DFT results

Crystal, Symmetry, System, Functional, Remark, Result
Fe1 Nb3 S2 Se8, "Pm, monoclinic", -, r²SCAN+rVV10, -, mean Bader charge (Fe) 0.94 e; mean Bader charge (Nb) 1.68 e; mean Bader charge (Se) -0.52 e; mean Bader charge (S) -0.89 e
C17H16ClNO2, P-1, -, r²SCAN+rVV10, -, "electrons per atom (filled shells, N 2p) 3.7; band centre from the valence band top (filled shells, N 2p) -3.44 eV; electrons per atom (filled shells, Cl 3p) 5.1; band centre from the valence band top (filled shells, Cl 3p) -3.24 eV"
Br2 Cs2 I4 In1 Sc1, "P-1, triclinic", -, PBEsol, -, lowest optical phonon at the zone centre (negative if imaginary) 17.02 cm⁻¹; mean electronic relative permittivity 4.695; long-wavelength refractive index (mean over directions) 2.167
GeSi4C4Sn, Cm, "Bi substituting for Ge, 1 in 5", r2SCAN, -, lattice constant a 5.604 Å; lattice constant b 18.09 Å; lattice constant c 3.109 Å; mean distance from the doped site to its 4 nearest neighbours 2.740 Å; change in volume per atom 1.988 %
(001)-oriented O8 P2 Sn3 surface, "P2_1/c, monoclinic", terminated by Sn over O, r2SCAN, -, outer atoms move out from slab middle (Sn) -0.36 Å
O4 Ti3, "Fmm2, orthorhombic", -, r²SCAN+U shifted to the HSE06 gap, -, refractive index at long wavelengths 3.32; electronic permittivity 11.0; refractive index at 589 nm 3.52; birefringence at long wavelengths 0.287; birefringence at 589 nm 2.752; onset of direct absorption at 1 per μm 1.61 eV
As1 Ge1 P1 Pb1 Sn1, "P1, triclinic", -, r²SCAN+rVV10, -, volume 26.3 Å³ per atom
PdSe2F, C2221, "+3% uniaxial strain along [100], other dimensions held", MACE-MPA-0 (machine-learned potential), -, "energy relative to the unstrained cell 2.730 meV/atom; uniaxial stress, positive in tension 1.351 GPa"
RbIBr2, R-3m, -, LDA, without LO-TO splitting, top optical phonon 172 cm⁻¹
Cs4 O7 V2, "C2/m, monoclinic", -, "r²SCAN+rVV10, Reuss's bound at 300 K", -, Reuss bulk modulus at 300 K by r2SCAN with dispersion forces 29.2 GPa
(110)-oriented Ag1 Gd2 Zn1 surface, "P4/mmm, tetragonal", 5.1 Å film, r2SCAN, -, surface energy 1.01 J/m²
"Sr5Si3 on top of silicon(110), with interfacial N", -, -, r²SCAN with HSE06 band edges, this method failed its lab check, electron barrier 0.38 eV; hole barrier 0.74 eV
Ag2 As4 Si1 Zn3, "Pbca, orthorhombic", -, r²SCAN+rVV10, -, energy of formation -0.01 eV per atom
(101)-oriented Al3 Au1 Fe2 surface, "P4/mmm, tetragonal", terminated by Fe over Fe, r2SCAN, -, work function 4.40 eV
Ca2 Pd2 Sn1, "C2/c, monoclinic", -, r2SCAN, -, quadrupole coupling size (Pd) 186 MHz; highest NQR line (Pd) 53.7 MHz; field gradient Vzz (Sn) -3.61 ×10²¹ V/m²; field gradient's asymmetry (Sn) 0.29
Ga1 H6 Pb1 Tl1, "P3m1, trigonal", -, r2SCAN, doubtful, lowest optical phonon at the zone centre (negative if imaginary) -75.95 cm⁻¹
B4 H20 Mg1 N4 Na2, "I4_1/a, tetragonal", electrons in the conduction band, r²SCAN + SOC, -, Seebeck coefficient at 600 K (doping 1e+18 per cm³) -613 μV/K; Seebeck coefficient at 600 K (doping 1e+19 per cm³) -415 μV/K; Seebeck coefficient at 600 K (doping 1e+20 per cm³) -223 μV/K; Seebeck coefficient at 600 K (doping 1e+21 per cm³) -60 μV/K
Ag1 Br1 K2 O1, "P4/mmm, tetragonal", -, LDA, -, volume 22.6 Å³ per atom
Bi1 Ca1 F1 Se2, "P4/nmm, tetragonal", -, r²SCAN + SOC, -, valence spin splitting 0.00 meV; valence spin splitting coefficient α 0.00 eV Å; conduction spin splitting 0.00 meV; conduction spin splitting coefficient α 0.00 eV Å
Co1 Fe1 Pd1 Pt1, "I-4m2, tetragonal", -, r2SCAN, -, energy of formation -0.20 eV per atom
Cu3TaTe4, P-43m, -, "an optimally tuned hybrid (PBE-based, with a spin-orbit correction)", -, "calculated excess of the least direct gap over the band gap, by the optimally tuned hybrid 0.66 eV"
γ-PbGe4O9, -, "neutral oxygen vacancy (site 2 of 5), 28-atom cell", GW (G₀W₀@PBEsol), -, calculated widest gap near the Fermi level 3.539 eV; calculated gap between filled and empty levels 3.539 eV
Fe1 O6 Ru1 Sr2, "Fm-3m, cubic", -, PBEsol, -, net moment 0.60 μB per atom
Al1 F3, "Cmcm, orthorhombic", "germanium dopant on an aluminum site, site 8d at 0.25 0.25 0", HSE06, further charges may be stable, transition level above valence band (+1/-1) 6.41 eV; transition level below conduction band (+1/-1) 3.84 eV
Pd5 Sn7, "I4mm, tetragonal", -, SevenNet-l3i5 (machine-learned potential), -, lowest optical phonon at the zone centre (negative if imaginary) 33.58 cm⁻¹
Cu2Nb2O7, C2/c, -, "Meep, on r²SCAN+U with the gap of HSE06", -, wire-grid extinction ratio at 365 nm 0.3 dB; wire-grid transmittance at 365 nm 96 %
CH3Cl, "Cmc2_1, orthorhombic", at 1.5 GPa, vdW-DF3-opt2, -, volume 10.1 Å³ per atom
Fe2 Pd1 Rh6, "C2/m, monoclinic", -, r²SCAN + SOC, -, magnetic anisotropy constant 0.75 MJ/m³; magnetic anisotropy energy 0.29 meV per magnetic atom
I-42d MgSiAs2(101) on R-3m KPrS2(10-14), -, -, r²SCAN+rVV10, -, work of separation 0.68 J/m²; shortest distance across 2.32 Å; interface dipole 1.48 eV
rutile MgF2, -, sulfur dopant on a fluorine site, r²SCAN with HSE06 band edges, further charges may be stable, transition level above valence band (+3/+1) 2.46 eV; transition level below conduction band (+3/+1) 7.01 eV; transition level above valence band (+1/0) 3.12 eV; transition level below conduction band (+1/0) 6.35 eV; transition level above valence band (0/-1) 5.68 eV; transition level below conduction band (0/-1) 3.80 eV
Ho2 O6 S1, "C2/c, monoclinic", -, HSE06, 4f levels left out, calculated band gap 7.14 eV
C2 Ca1 Fe2 La1, "Imma, orthorhombic", -, PBEsol, -, longitudinal speed of sound in a polycrystal 4.631 km/s; transverse speed of sound in a polycrystal 2.621 km/s; elastic Debye temperature 344.5 K